Simulation summary

According to r2SCAN meta-GGA, the 119Sn Mössbauer spectrum of Pt2GaSn (space group P21/m) has an isomer shift against CaSnO3 or SnO2 (Sn) of 1.76 mm/s, a quadrupole splitting (Sn) of -0.67 mm/s, a field gradient Vzz (Sn) of 7.90 ×10²¹ V/m² and a field gradient's asymmetry (Sn) of 0.41.

At the r2SCAN meta-GGA level, the 119Sn nuclear gamma resonance (NGR) spectrum of Hf3Zr3MnSn2 (space group P-62m) shows an isomer shift against CaSnO3 or SnO2 (Sn) of 1.68 mm/s, a quadrupole splitting (Sn) of -1.15 mm/s, a field gradient Vzz (Sn) of 13.8 ×10²¹ V/m² and a field gradient's asymmetry (Sn) of 0.02.

According to r2SCAN meta-GGA, the 119Sn Mössbauer spectrum of CuSnSeF (space group P4/nmm) has an isomer shift against CaSnO3 or SnO2 (Sn) of 4.25 mm/s, a quadrupole splitting (Sn) of -0.34 mm/s, a field gradient Vzz (Sn) of 4.07 ×10²¹ V/m² and a field gradient's asymmetry (Sn) of 0.00.

According to r2SCAN meta-GGA, the 119Sn nuclear gamma resonance (NGR) spectrum of Rh2ZnSn (space group P4/mmm) has an isomer shift against CaSnO3 or SnO2 (Sn) of 1.29 mm/s, a quadrupole splitting (Sn) of -0.04 mm/s, a field gradient Vzz (Sn) of 0.47 ×10²¹ V/m² and a field gradient's asymmetry (Sn) of 0.00.

At the r²SCAN+rVV10 level, the 119Sn nuclear gamma resonance (NGR) spectrum of Ba4SnBi4 (space group P42/nmc) shows an isomer shift against CaSnO3 or SnO2 (Sn) of 1.98 mm/s, a quadrupole splitting (Sn) of 0.01 mm/s, a field gradient Vzz (Sn) of -0.085 ×10²¹ V/m² and a field gradient's asymmetry (Sn) of 0.00.

According to r²SCAN+rVV10, the 119Sn Mössbauer spectrum of Ag3SnCl8 (space group C222) has an isomer shift against CaSnO3 or SnO2 (Sn) of 0.75 mm/s, a quadrupole splitting (Sn) of -0.35 mm/s, a field gradient Vzz (Sn) of 4.18 ×10²¹ V/m² and a field gradient's asymmetry (Sn) of 0.20.

According to r2SCAN meta-GGA, the 119Sn nuclear gamma resonance (NGR) spectrum of HfNi6Sn (space group P4/mmm) has an isomer shift against CaSnO3 or SnO2 (Sn) of 1.38 mm/s, a quadrupole splitting (Sn) of -0.06 mm/s, a field gradient Vzz (Sn) of 0.72 ×10²¹ V/m² and a field gradient's asymmetry (Sn) of 0.00.

At the r²SCAN+rVV10 level, the 119Sn nuclear gamma resonance (NGR) spectrum of cubic potassium hexabromostannate(IV) shows an isomer shift against CaSnO3 or SnO2 (Sn) of 1.02 mm/s and a quadrupole splitting (Sn) of 0.00 mm/s.

According to r2SCAN meta-GGA, the 119Sn Mössbauer spectrum of ZrIrSn (space group F-43m) has an isomer shift against CaSnO3 or SnO2 (Sn) of 1.52 mm/s and a quadrupole splitting (Sn) of 0.00 mm/s.

At the r2SCAN meta-GGA level, the 119Sn nuclear gamma resonance (NGR) spectrum of Ti6AlSn (space group P-6m2) shows an isomer shift against CaSnO3 or SnO2 (Sn) of 1.49 mm/s, a quadrupole splitting (Sn) of 0.11 mm/s, a field gradient Vzz (Sn) of -1.33 ×10²¹ V/m² and a field gradient's asymmetry (Sn) of 0.00.

According to r2SCAN meta-GGA, the 119Sn nuclear gamma resonance (NGR) spectrum of In4Ga4Sn (space group I4/mmm) has an isomer shift against CaSnO3 or SnO2 (Sn) of 2.83 mm/s.

According to r²SCAN+rVV10, the 119Sn Mössbauer spectrum of SnS (space group I4/m) has an isomer shift against CaSnO3 or SnO2 (Sn) of 3.12 mm/s, a quadrupole splitting (Sn) of 1.41 mm/s, a field gradient Vzz (Sn) of -15.8 ×10²¹ V/m² and a field gradient's asymmetry (Sn) of 0.68.